- rhombohedral ScSb₃S₆ (R-3): HSE electron mobility along the channel 5.9 cm²/Vs, 1/τ_POP of channel electrons 166.6 per ps